{"compound": "Ca₅Si₂N₆", "space_group": "C2/m, monoclinic", "system": "at 600 K", "method": "r2SCAN", "phonon frequency below which 50% of the heat is carried for a grain size of 100 nm [cm^-1]": 163, "phonon frequency below which 90% of the heat is carried for a grain size of 100 nm [cm^-1]": 690}